{"formula": "perovskite TiGdO3", "case": "neutral vacancy on the Ti sublattice, at the Ti-rich extreme", "xc": "r²SCAN+U", "defect formation energy [eV]": 2.7}
{"formula": "Al2Ga3ScN6", "sg": "P-4m2, tetragonal", "case": "neutral interstitial O, 48-atom cell, chemical potentials of the pure elements", "xc": "MACE-MPA-0 (machine-learned potential)", "defect formation energy [eV]": -0.4}
{"formula": "ZnPdLaGe2", "sg": "I-4m2, tetragonal", "case": "neutral vacancy on the Ge sublattice, 25-atom cell, chemical potentials of the pure elements", "xc": "optPBE-vdW", "remark": "doubtful: it includes the strain energy of another functional's geometry", "defect formation energy [eV]": 1.1}
{"formula": "Ga2ZnRhSc4", "sg": "R-3m, rhombohedral", "case": "neutral Ga-on-Rh antisite defect, 32-atom cell, chemical potentials of the pure elements", "xc": "SevenNet-0 (machine-learned potential)", "defect formation energy [eV]": 0.7}
{"formula": "portlandite (CaH2O2)", "case": "neutral interstitial Ca, 45-atom cell, chemical potentials of the pure elements", "xc": "PET-OMat-S+D3(BJ) (machine-learned potential)", "defect formation energy [eV]": 0.0}
{"formula": "ZnIr5Mg2B2", "sg": "P4/mbm, tetragonal", "case": "neutral vacancy on the B sublattice, 40-atom cell, chemical potentials of the pure elements", "xc": "r2SCAN meta-GGA", "defect formation energy [eV]": 2.5}
{"formula": "TiSn9O20", "sg": "C2/m", "case": "neutral Ti vacancy, Ti-rich", "xc": "r2SCAN meta-GGA", "defect formation energy [eV]": 16.4}
{"formula": "MgPdCuO4", "sg": "Imma", "case": "neutral Pd vacancy, 28-atom cell, from the pure elements", "xc": "vdW-DF", "remark": "doubtful: it includes the strain energy of another functional's geometry", "defect formation energy [eV]": 3.3}
{"formula": "Ir2YSi2", "sg": "P4/nmm, tetragonal", "case": "neutral vacancy on the Ir sublattice, 2a site (0.75, 0.25, 0), Ir-rich conditions", "xc": "r2SCAN meta-GGA", "defect formation energy [eV]": 2.6}
{"formula": "LaScGe", "sg": "I4/mmm", "case": "neutral Sc vacancy, Sc-rich", "xc": "r2SCAN meta-GGA", "defect formation energy [eV]": 1.4}
{"formula": "MgZrPdCu", "sg": "F-43m", "case": "neutral Zr vacancy, 32-atom cell, from the pure elements", "xc": "r²SCAN+SOC", "remark": "doubtful: it includes the strain energy of another functional's geometry", "defect formation energy [eV]": 2.7}
{"formula": "VRuMo2O10", "sg": "P4", "case": "neutral Mo vacancy, 28-atom cell, from the pure elements", "xc": "GGA-PBEsol", "remark": "doubtful", "defect formation energy [eV]": 7.5}
{"formula": "Zr2Hf3S6Se4", "sg": "P3m1, trigonal", "case": "neutral vacancy on the Hf sublattice (next to 6 S), 45-atom cell, chemical potentials of the pure elements", "xc": "HSE06+D3(BJ)", "remark": "doubtful: it includes the strain energy of another functional's geometry", "defect formation energy [eV]": 7.8}
{"formula": "Hf5In3", "sg": "Cmmm", "case": "neutral Hf vacancy (site 3 of 3), 32-atom cell, Hf-rich", "xc": "HSE06 hybrid DFT", "remark": "doubtful: it includes the strain energy of another functional's geometry", "defect formation energy [eV]": 1.8}
{"formula": "CsB3H8", "sg": "Cmcm", "case": "neutral B vacancy (3-fold site), 72-atom cell, from the pure elements", "xc": "HSE06 hybrid DFT", "remark": "doubtful: it includes the strain energy of another functional's geometry", "defect formation energy [eV]": 2.7}
{"formula": "InCoSc2", "sg": "P4/mmm, tetragonal", "case": "neutral vacancy on the Sc sublattice, at the Sc-rich extreme", "xc": "r2SCAN meta-GGA", "defect formation energy [eV]": 2.5}